Au-Cu-Sn compound Au2CuSn4 [C2/m, no. 12]
functional: r2SCAN
cell volume: 315.4 Å³
number of formula units Z: 2
volume per atom: 22.53 Å³